DFT results

CP2Sc6 (space group P2_1/c) by r²SCAN => convex hull distance ΔE_hull 0.0 meV per atom, cohesive energy per atom 5.27 eV/atom, density of states at the Fermi energy 0.52 per eV per atom, band-structure Sommerfeld coefficient γ_band 11.16 mJ/(mol K²), density 3.40 g/cm^3
MnPd4Zn (space group C2/m) by r²SCAN => convex hull distance ΔE_hull 29 meV per atom, cohesive energy per atom 3.95 eV/atom, density of states at the Fermi energy 0.32 per eV per atom, band-structure Sommerfeld coefficient γ_band 4.50 mJ/(mol K²), density 10.38 g/cm^3
ordered Zr0.5Ti1.5Cu (space group P4mm) by r²SCAN => convex hull distance ΔE_hull 16 meV per atom, cohesive energy per atom 4.69 eV/atom, density of states at the Fermi energy 0.49 per eV per atom, band-structure Sommerfeld coefficient γ_band 3.48 mJ/(mol K²), density 6.19 g/cm^3
CuRhSc3 (space group Cmcm) by r²SCAN => convex hull distance ΔE_hull 47 meV per atom, cohesive energy per atom 4.79 eV/atom, density of states at the Fermi energy 0.70 per eV per atom, band-structure Sommerfeld coefficient γ_band 8.25 mJ/(mol K²), density 5.35 g/cm^3